Calculated properties

crystal	symmetry	system	theory	remark	result
BaRhGa<sub>2</sub>	Cmcm, #63	-	r²SCAN	-	elastic stiffness constant C<sub>11</sub> 125 GPa; elastic stiffness constant C<sub>12</sub> 30.7 GPa; elastic stiffness constant C<sub>13</sub> 71.0 GPa; elastic stiffness constant C<sub>22</sub> 75.0 GPa; elastic stiffness constant C<sub>23</sub> 37.3 GPa; elastic stiffness constant C<sub>33</sub> 93.6 GPa
SrIrCu<sub>3</sub>	Cmcm, #63	-	r²SCAN	-	bare Drude plasma energy 4.14 eV; lowest unscreened intraband plasma energy over electric-field directions 3.10 eV; lowest plasmon energy ħω_pl 10.02 eV; −Re(ε)/Im(ε) at a wavelength of 633 nm 0.12; solar absorptance at zero transmittance 41 %; luminous transmittance T<sub>lum</sub> for a 10 nm thin film 28 %
Hf<sub>3</sub>TiC<sub>2</sub>Te<sub>2</sub>	P-3m1, #164	-	SevenNet-l3i5 (machine-learned potential)	-	lowest zone-center optical phonon frequency (negative if imaginary) 20.94 cm-1
amorphous Al0.6Hf0.4O1.03N0.44 on GaN	-	-	r2SCAN with hybrid band edges	a learned potential made the glass	valence band offset (VBO, barrier for holes) 0.151 eV
a-Si–La–O (23.6 at.% Si, 11.6 at.% La and 64.7 at.% O)	-	-	r2SCAN+rVV10	a learned potential made the glass	density ρ 3.910 g/cm^3; elastic modulus (E) 73.095 GPa; avg. CN of cations 5.051; average bond length d<sub>avg</sub> 2.049 Å; formation energy per atom (E<sub>form</sub>) -3.262 eV/atom
monoclinic RbSO2F	P2_1/m, No. 11	-	r²SCAN	-	elastic stiffness constant C<sub>44</sub> 6.0 GPa; elastic stiffness constant C<sub>55</sub> 6.4 GPa; elastic stiffness constant C<sub>66</sub> 15.0 GPa; elastic stiffness constant C<sub>15</sub> 1.5 GPa; elastic stiffness constant C<sub>25</sub> 0.4 GPa; elastic stiffness constant C<sub>35</sub> 2.9 GPa
KGaS<sub>3</sub>	Cmc2<sub>1</sub>, #36	-	GGA-PBEsol	-	density ρ 2.783 g/cm^3; average nearest-neighbour interatomic distance 2.411 Å; unit cell dimension a 6.586 Å; unit cell dimension b 10.73 Å; lattice constant c 6.924 Å; average nearest-neighbor distance at the 2-coordinate Ga site 2.568 Å
MoO<sub>3</sub>-II	P2<sub>1</sub>/m, #11	F atom occupying an O lattice site, site 2e at 0.6 0.25 0.18	HSE	-	(+1/0) donor level above the valence band 2.37 eV; (+1/0) donor level below the conduction band 1.18 eV; (0/−1) acceptor level above the valence band 2.90 eV; (0/−1) acceptor level below the conduction band 0.64 eV